{"compound": "KBe2(BO3)F2", "space_group": "R32", "system": "holes", "method": "HSE06+SOC", "Seebeck coefficient at 600 K (doping 1e+18 per cm³) [μV/K]": 784, "Seebeck coefficient at 600 K (doping 1e+19 per cm³) [μV/K]": 585, "Seebeck coefficient at 600 K (doping 1e+20 per cm³) [μV/K]": 387, "Seebeck coefficient at 600 K (doping 1e+21 per cm³) [μV/K]": 190}
{"compound": "Ir2NbSb2Sc(100) slab", "space_group": "Pmn21", "system": "Ir2NbSb2Sc termination above Ir2NbSb2Sc, from the bulk band edges", "method": "HSE06", "surface ionization energy [eV]": 4.28}
{"compound": "β-Ga2O3", "space_group": "C2/m", "system": "Ge on Ga's site next to Ti on Ga's site", "method": "PBE0", "binding energy (positive if they attract) (Ge_Ga(+1) + Ti_Ga(+1) → Ge_Ga–Ti_Ga(+2)) [eV]": -0.30, "binding energy (positive if they attract) (Ge_Ga(+1) + Ti_Ga(0) → Ge_Ga–Ti_Ga(+1)) [eV]": 0.04}
{"compound": "FH3KO4P", "space_group": "P21/c", "method": "r2SCAN", "shear modulus [GPa]": 10, "Young's modulus [GPa]": 25}
{"compound": "BiCsI6In2", "space_group": "R3", "method": "r2SCAN+rVV10", "formation energy [eV per atom]": -0.71}
{"compound": "Ba2CsPaS5", "space_group": "Immm", "method": "r2SCAN+rVV10", "computed least direct gap [eV]": 1.89, "computed band gap with spin-orbit coupling [eV]": 1.67}
{"compound": "In4Se3S2", "space_group": "C2/m", "system": "(100) surface, ending in half a plane of Se over In", "method": "r2SCAN+rVV10", "tensile surface stress averaged over directions [N/m]": 0.7}
{"compound": "As3N4O4Sb", "space_group": "P1", "method": "HSE06", "energy of mixing from SbNO and AsNO in the Cc structure [meV/atom]": 1.837}
{"compound": "Cu4Zr7S16", "space_group": "R3m", "system": "P on S's site, site 9b at 0.17 0.83 0.26", "method": "HSE06", "transition level above valence band (+1/0) [eV]": 0.51, "transition level below conduction band (+1/0) [eV]": 0.58, "transition level above valence band (0/-1) [eV]": 0.69, "transition level below conduction band (0/-1) [eV]": 0.40}
{"compound": "Mg2(BO3)(OH)", "space_group": "P21", "method": "HSE06", "computed least direct gap [eV]": 6.12}
{"compound": "AsCu4Ge3La2", "space_group": "P4mm", "system": "substitutional Si on the Ge site (site 1 of 3), 1 in 9", "method": "SG4", "remark": "doubtful: it includes the strain energy of another functional's geometry", "substitution energy [eV]": -0.13}
{"compound": "R-3m Pt2Te3(0001) on Fm-3m MgO(100)", "method": "r2SCAN+rVV10", "shortest distance across [Å]": 3.27, "interface dipole [eV]": 0.487}
{"compound": "ordered Mg0.5Hg0.5Se", "space_group": "P3m1", "method": "r2SCAN+SOC", "remark": "The undoped crystal's own electrons and holes change the coefficient by 10 μV/K or more up to 10¹⁸ per cm³ at 600 K and up to 10¹⁹ at 900 K, and the second set's often at heavier doping and lower temperature too. Those values, of which some even have their sign reversed, hang on the gap, and on giving electrons and holes the same relaxation time. r2SCAN usually makes a gap too narrow. HSE06 gives these bands a gap of 1.03 eV", "undoped conductivity over relaxation time (600 K) [×10¹⁸ per Ω m s]": 0.0090, "undoped conductivity over relaxation time (900 K) [×10¹⁸ per Ω m s]": 0.13}
{"compound": "TmIn3(111) (Pm-3m)/CuAlO2(11-20) (R-3m) interface, lattice match 3", "method": "r2SCAN+rVV10", "shortest distance across [Å]": 2.14, "interface dipole [eV]": 0.531}
{"compound": "Ni2Cu", "space_group": "P-3m1", "system": "double counting: fixed, kelvin: 600", "method": "PBEsol+DMFT at 600 K with a fixed double counting", "magnetic ions' share of the states at the poorer edge of the gap by DMFT, taken as 0 if there is no gap or a wide band sets it [%]": 0.00}
{"compound": "CaMg2As2O8", "space_group": "R-3", "method": "HSE06", "formation energy [eV per atom]": -2.15}
{"compound": "Cu2InMg2", "space_group": "P4/mbm", "method": "r2SCAN", "states at the Fermi level per eV per atom of its element (Cu 3d)": 0.049, "states at the Fermi level per eV per atom of its element (In 5s)": 0.069, "states at the Fermi level per eV per atom of its element (In 5p)": 0.44}
{"compound": "Au2CuLa3Mg3Zn3", "space_group": "Imm2", "method": "PET-OMat-S (machine-learned potential)", "bulk modulus [GPa]": 59}
{"compound": "MnGa2Cl8", "space_group": "Pc", "method": "r2SCAN+U+rVV10", "energy above hull [meV/atom]": 0.0, "density [g/cm³]": 2.83}
{"compound": "Cr4MnSe8Zn", "space_group": "F-43m", "method": "r2SCAN", "field gradient Vzz (Zn) [×10²¹ V/m²]": 0.00, "field gradient Vzz (Mn) [×10²¹ V/m²]": 0.00, "field gradient Vzz (Cr) [×10²¹ V/m²]": -0.91, "field gradient's asymmetry (Cr)": 0.00, "quadrupole coupling size (Cr) [MHz]": 3.28, "highest NQR line (Cr) [MHz]": 1.64}
{"compound": "PdPt4Rh", "space_group": "Fddd", "method": "r2SCAN", "states at Fermi level with spin-orbit coupling [per eV per atom]": 1.52}
{"compound": "NO2Zr6", "space_group": "Pnnm", "method": "r2SCAN", "elastic constant (C44) [GPa]": 103, "elastic constant (C55) [GPa]": 93.3, "elastic constant (C66) [GPa]": 102}
{"compound": "NSY2", "space_group": "R-3m", "method": "r2SCAN", "field gradient Vzz (S) [×10²¹ V/m²]": 1.93, "field gradient's asymmetry (S)": 0.00, "quadrupole coupling size (S) [MHz]": 3.23, "highest NQR line (S) [MHz]": 1.62}
{"compound": "Cd2MgSb6", "space_group": "I4122", "system": "temperature: 600, bands: hse06, carriers: holes, doping: 19", "method": "strained cells' stresses (r2SCAN+rVV10)", "longitudinal modulus, as AMSET was given it [GPa]": 56}